Calculated properties

BaCO3 (barium carbonate) in R3m (calculated at 300 K) was studied in r2SCAN, where its cubic forces at classical thermal displacements percent of harmonic equals 12.
CrNdOSe2 in C2/m (calculated at 300 K) was studied in r2SCAN, where its cubic forces at classical thermal displacements percent of harmonic equals 16, its four phonon percent of heat carrying phonons scattering equals 6 and its tunnelling percent of conductivity equals 2.